Task: estimate the r²SCAN+rVV10 result for Al2 Ga1 K1 P4 Sn1 (space group P6₃mc, hexagonal).
Answer: volume of the conventional unit cell 411.7 Å³, number of atoms in the cell 18 and volume per atom 22.87 Å³

Q: What does PBE give for HfTaO4 (space group R-3m)?
A: The cell volume (hexagonal axes, Z = 3) is 192.1 Å³ and the volume per atom is 10.67 Å³.

Q: What does SevenNet-l3i5 (machine-learned potential) give for Ba1 O6 Sn1 Zr2 (space group Amm2, orthorhombic)?
A: The conventional cell volume is 306.6 Å³, the number of atoms in the cell is 20 and the volume per atom is 15.33 Å³.

Q: What does r²SCAN+rVV10 give for Ca1 Ge2 Pd1 Ru1 (space group I-4m2, tetragonal)?
A: The volume of the unit cell (Z = 2) is 179.5 Å³.

Q: What does PBEsol give for Ag4 S1 Se3 Te4 Y4 (space group Cm, monoclinic)?
A: The cell volume V is 823.8 Å³, the number of formula units Z is 2 and the volume per atom is 25.74 Å³.

Q: What does LDA give for KCN (space group R3m)?
A: The volume of the unit cell (hexagonal axes) is 154.8 Å³, the number of formula units Z is 3 and the volume per atom is 17.20 Å³.

Q: What does r2SCAN give for Cu1 Dy4 Na3 O32 Pd24 (space group R3, rhombohedral)?
A: The cell volume (hexagonal axes, 192 atoms) is 2283 Å³ and the volume per atom is 11.89 Å³.

Q: What does rev-vdW-DF2 give for Nb1 S4 Sn1 (space group P-3m1, trigonal)?
A: The cell volume is 125.9 Å³, the number of formula units Z is 1 and the volume per atom is 20.99 Å³.